Computed values

compound & space group & theory & result \\
\hline
B2 YZn & Pm-3m, No. 221 & DFT (PBEsol) & unit cell volume 43.56 Å³; number of atoms in the cell 2 \\
chalcopyrite copper aluminum diselenide & I-42d, No. 122 & PBE+D3 & conventional cell volume 341.8 Å³; number of formula units Z 4; volume per atom 21.36 Å³ \\